Calculated properties

formula & space group & method & result \\
\hline
Ca3ZnIn3Ge2 & P-62m & r2SCAN & colour CIELAB (L*) 83; colour CIELAB (a*) -1; colour CIELAB (b*) 2; colour CIELAB (C*) 2 \\
Y6Pd2Ga & Immm, #71 & r2SCAN & colour CIELAB (L*) 78; colour CIELAB (a*) -2; colour CIELAB (b*) 3; colour CIELAB (C*) 4 \\
Nb3Sb & Pm-3n, #223 & r2SCAN & colour CIELAB (L*) 80; colour CIELAB (a*) -3; colour CIELAB (b*) 1; colour CIELAB (C*) 3 \\
Mg2Ag3Ge & P63/mmc & r2SCAN & colour CIELAB (L*) 86; colour CIELAB (a*) 1; colour CIELAB (b*) 0.00; colour CIELAB (C*) 1 \\
CaPd2Zn4 & P4_2/mnm, #136 & r2SCAN & colour CIELAB (L*) 83; colour CIELAB (a*) -4; colour CIELAB (b*) 12; colour CIELAB (C*) 13 \\
NiBi2 & C2/m & r2SCAN & colour CIELAB (L*) 81; colour CIELAB (a*) 0.00; colour CIELAB (b*) 1; colour CIELAB (C*) 1 \\
Hf2MoNi & Fm-3m, #225 & r2SCAN & colour CIELAB (L*) 78; colour CIELAB (a*) 3; colour CIELAB (b*) 4; colour CIELAB (C*) 4 \\
NaLiSn2S4 & Fmm2, #42 & r2SCAN & colour CIELAB (L*) 60; colour CIELAB (a*) 2; colour CIELAB (b*) 11; colour CIELAB (C*) 12 \\
La2Pd2Pb & P4/mbm & r2SCAN & colour CIELAB (L*) 73; colour CIELAB (a*) 3; colour CIELAB (b*) -2; colour CIELAB (C*) 4 \\
Sr2Ni3PdSn4 & P-4m2, #115 & r2SCAN & colour CIELAB (L*) 77; colour CIELAB (a*) 4; colour CIELAB (b*) 9; colour CIELAB (C*) 10 \\
Ca2Ni4SiP3 & P4mm & r2SCAN & colour CIELAB (L*) 67; colour CIELAB (a*) 5; colour CIELAB (b*) -6; colour CIELAB (C*) 8 \\
La6Mg23Te & Fm-3m, #225 & r2SCAN & colour CIELAB (L*) 85; colour CIELAB (a*) -1; colour CIELAB (b*) 6; colour CIELAB (C*) 6 \\
HfZrCuZn & F-43m, #216 & r2SCAN & colour CIELAB (L*) 77; colour CIELAB (a*) -2; colour CIELAB (b*) 8; colour CIELAB (C*) 8 \\
MgHfZn4 & P6/mmm, #191 & r2SCAN & colour CIELAB (L*) 78; colour CIELAB (a*) -2; colour CIELAB (b*) 6; colour CIELAB (C*) 6 \\
LaNi2Si2 & P4/nmm, #129 & r2SCAN & colour CIELAB (L*) 72; colour CIELAB (a*) -1; colour CIELAB (b*) 3; colour CIELAB (C*) 4 \\
KHgSb & P6_3/mmc, #194 & r2SCAN+rVV10 & colour CIELAB (L*) 71; colour CIELAB (a*) -6; colour CIELAB (b*) -4; colour CIELAB (C*) 7 \\
LaRu2Ge2 & I4/mmm, #139 & r2SCAN & colour CIELAB (L*) 73; colour CIELAB (a*) 4; colour CIELAB (b*) 4; colour CIELAB (C*) 6 \\
Sr2Ir4Ga3Sn & P-4m2, #115 & r2SCAN & colour CIELAB (L*) 82; colour CIELAB (a*) -1; colour CIELAB (b*) 4; colour CIELAB (C*) 5 \\
Sc6Sn2CN & P4/mmm, #123 & r2SCAN & colour CIELAB (L*) 69; colour CIELAB (a*) -4; colour CIELAB (b*) 1; colour CIELAB (C*) 4 \\
TaNbGaC & P6_3mc, #186 & r2SCAN & colour CIELAB (L*) 74; colour CIELAB (a*) 1; colour CIELAB (b*) -2; colour CIELAB (C*) 2 \\
La2Au4Al3 & Cmce, #64 & r2SCAN & colour CIELAB (L*) 83; colour CIELAB (a*) 0.00; colour CIELAB (b*) 5; colour CIELAB (C*) 5 \\
Sc5Ir4In & P4/mmm, #123 & r2SCAN & colour CIELAB (L*) 76; colour CIELAB (a*) 4; colour CIELAB (b*) 11; colour CIELAB (C*) 12 \\
Hf2IrZn & P4/mmm, #123 & r2SCAN & colour CIELAB (L*) 78; colour CIELAB (a*) -2; colour CIELAB (b*) 6; colour CIELAB (C*) 6 \\
Ba2RhPtGa & P4/nmm, #129 & r2SCAN & colour CIELAB (L*) 69; colour CIELAB (a*) -3; colour CIELAB (b*) 0.00; colour CIELAB (C*) 3 \\
Pd2AuGe4 & R-3m, #166 & r2SCAN & colour CIELAB (L*) 84; colour CIELAB (a*) -2; colour CIELAB (b*) 0.00; colour CIELAB (C*) 2 \\
Pd5AuAl6 & Cmmm, #65 & r2SCAN & colour CIELAB (L*) 67; colour CIELAB (a*) 20; colour CIELAB (b*) -6; colour CIELAB (C*) 21 \\
gamma-Pt2Zn11 & - & r2SCAN & colour CIELAB (L*) 85; colour CIELAB (a*) 1; colour CIELAB (b*) -1; colour CIELAB (C*) 2 \\
CuTe (copper monotelluride) & C2/m, #12 & r2SCAN & colour CIELAB (L*) 70; colour CIELAB (a*) -1; colour CIELAB (b*) 6; colour CIELAB (C*) 6 \\
Mo2CuGa5 & P-4m2, #115 & r2SCAN & colour CIELAB (L*) 76; colour CIELAB (a*) 0.00; colour CIELAB (b*) 0.00; colour CIELAB (C*) 0.00 \\
Fe2CoSi & Pmmm, #47 & r2SCAN & colour CIELAB (L*) 78; colour CIELAB (a*) 4; colour CIELAB (b*) 2; colour CIELAB (C*) 4 \\
Sc3Ni4Si4 & Immm, #71 & r2SCAN & colour CIELAB (L*) 76; colour CIELAB (b*) 3; colour CIELAB (C*) 4 \\
Ho & R-3m & r2SCAN & colour CIELAB (L*) 78; colour CIELAB (a*) 2; colour CIELAB (b*) 0.00; colour CIELAB (C*) 2 \\